First-principles data

r2SCAN+rVV10 with HSE06 band edges run on R3c ZnSnO3(11-20) on F-43m GaN(110) finished: valence-band offset (ZnSnO3 minus GaN) = -1.03 eV, conduction-band offset (ZnSnO3 minus GaN) = -0.885 eV
r2SCAN+rVV10 with HSE06 band edges run on RbLaO2(0001) [R-3m]/GaSe(0001) [P-6m2] interface finished: valence-band offset (RbLaO2 minus GaSe) = 0.869 eV, conduction-band offset (RbLaO2 minus GaSe) = 3.83 eV
r2SCAN+rVV10 with HSE06 band edges run on Pmmm KAuO2(010) on C2/m Al2O3(100) finished: valence-band offset (KAuO2 minus Al2O3) = 3.95 eV, conduction-band offset (KAuO2 minus Al2O3) = 0.213 eV
r2SCAN+rVV10 with HSE06 band edges run on InGaAs2(100) [P-4m2] [zincblende (110)]/ZnSe(110) [F-43m] interface (remark: not checked against measurements) finished: valence-band offset (InGaAs2 minus ZnSe) = 1.11 eV, conduction-band offset (InGaAs2 minus ZnSe) = -0.68 eV